Simulation summary

TiMo (Cmmm) by r2SCAN -> total magnetic moment 0.00 μB per formula unit
BaZn(CO3)2 (R-3c) by PBE0 -> total magnetic moment 0.00 μB per formula unit
Li5Al6H2F2 (P-3m1) by r2SCAN+rVV10 -> total magnetic moment 0.00 μB per formula unit
CrSi2O5 (Pnma) by r2SCAN -> total magnetic moment 0.00 μB per formula unit
TbWC2 (Pnma) by r2SCAN (remark: 4f moments left out) -> total magnetic moment 0.00 μB per formula unit
2H-NbS2 (P63/mmc) by optB86b-vdW -> total magnetic moment 0.00 μB per formula unit
NiPdF4 (P-42_1m) by r2SCAN+U -> total magnetic moment 0.00 μB per formula unit
BiNiNbO5 (Pm) by r2SCAN+rVV10 -> total magnetic moment 0.00 μB per formula unit
Ag4Ru4O13 (P2/c) by r2SCAN (remark: the magnetic order is undecided) -> total magnetic moment 0.00 μB per formula unit
LiFe2P2 (I4/mmm) by r2SCAN -> total magnetic moment 1.74 μB per formula unit
MnBeGeSiAs4 (I-4) by HISS (remark: another spin order may be lower) -> total magnetic moment 5.00 μB per formula unit
(H3O)Mn(HSO4)(O2)(SO4)·4H2O (P-1) by r2SCAN+U+rVV10 -> total magnetic moment 0.00 μB per formula unit